crystal; symmetry; functional; remark; result
CaTm2S4; Pnma, No. 62; DFT (r2SCAN); -; "ion-clamped dielectric constant 5.58; ionic part of the relative permittivity 9.01; refraction index 2.36; birefringence 0.106; below-bandgap Fresnel reflectance 0.164; optical polarizability 23.1 Å³ per formula unit"
MgAgAs-type ErPdSb; -; hybrid DFT (HSE06); -; "ion-clamped dielectric constant 14.6; refraction index 3.82; birefringence 0.000; below-bandgap Fresnel reflectance 0.343; optical polarizability 13.5 Å³ per formula unit"
SrFeRuO6; P312; r2SCAN+U and HSE06; -; "ion-clamped dielectric constant 6.57; ionic part of the relative permittivity 11.7; refraction index 2.56; birefringence 0.976; below-bandgap Fresnel reflectance 0.192; optical polarizability 18.3 Å³ per formula unit"
corundum-type Mg4Ta2O9; P-3c1, No. 165; DFT-LDA; -; ion-clamped dielectric constant 3.87
Eu3AuO6; P-1, No. 2; hybrid DFT (HSE06); -; "ion-clamped dielectric constant 4.57; refraction index 2.14; birefringence 0.268; below-bandgap Fresnel reflectance 0.132; optical polarizability 18.5 Å³ per formula unit"
CaFeSnF6; P4_2nm, No. 102; r2SCAN+U and HSE06; has imaginary modes; "ion-clamped dielectric constant 2.50; refraction index 1.58; birefringence 0.021; below-bandgap Fresnel reflectance 0.051; optical polarizability 11.3 Å³ per formula unit; highest longitudinal-optic (LO) polar mode frequency 512 cm^-1"
Ca2NbMoO6; C2/m, No. 12; r2SCAN+U and HSE06; -; "ion-clamped dielectric constant 5.53; ionic part of the relative permittivity 21.4; refraction index 2.35; birefringence 0.077; below-bandgap Fresnel reflectance 0.163; optical polarizability 17.8 Å³ per formula unit"
CsMgPO4·6H2O; F-43m; DFT (r2SCAN); has imaginary modes; "ion-clamped dielectric constant 2.25; refraction index 1.50; birefringence 0.000; below-bandgap Fresnel reflectance 0.040; optical polarizability 17.7 Å³ per formula unit; highest longitudinal-optic (LO) polar mode frequency 3318 cm^-1"